First-principles data

According to DSH, cubic Rb2LiAlH6 [Fm-3m, No. 225] has a calculated minimum vertical band gap of 4.920 eV and a median optical excitation energy of 9.005 eV.